* Hf3NbO8 [Cmmm]: r²SCAN unit cell volume (24 atoms) 256.0 Å³
* GaNi$_2$Ru [Fm$\bar{3}$m]: GGA-PBE unit-cell volume 201.1 Å³, number of atoms in the cell 16
* NiAl4 [C2/m]: LDA unit-cell volume (Z = 2) 142.7 Å³
* 1T-TaTe2 [P-3m1]: r²SCAN+rVV10 volume of the conventional unit cell (Z = 1) 82.75 Å³
* SnCu$_2$S$_2$Te [Imm2]: GGA-PBEsol unit cell volume (12 atoms) 264.7 Å³
* AlGaScN$_3$ [P$\bar{3}$m1]: GGA-PBEsol cell volume V (12 atoms) 115.5 Å³
* 2H-SnS$_2$ [P$\bar{3}$m1]: BLYP+D3(BJ) (remark: doubtful: it relaxed to a cell whose proportions differ from the given one's by over 8%) volume of the unit cell 67.35 Å³, number of formula units Z 1, volume per atom 22.45 Å³
* PbSiGe$_2$ [P3m1]: SevenNet-0 (machine-learned potential) cell volume (8 atoms) 221.5 Å³
* Ni$_2$TaTe$_2$ [Pnma]: r²SCAN+rVV10 cell volume (Z = 4) 396.4 Å³
* EuB$_6$ [Pm$\bar{3}$m]: BLYP unit cell volume 73.36 Å³, number of atoms in the cell 7
* InPt$_6$Ba$_2$As [R$\bar{3}$m]: r²SCAN unit-cell volume (hexagonal axes) 692.4 Å³, number of atoms in the cell 30
* Ni$_6$CoMn [P4/mmm]: GGA-PBEsol unit cell volume (Z = 1) 85.14 Å³, volume per atom 10.64 Å³